First-principles data

Compound & Space group & Method & Volumetric mass density [g/cm³] & Decomposition energy (negative if stable) [meV/atom] & Cohesive energy per atom [eV atom⁻¹] \\
\hline
TiSi$_{2}$O$_{6}$ & No. 61 & DFT (r2SCAN) & 3.19 & 28 & 6.52 \\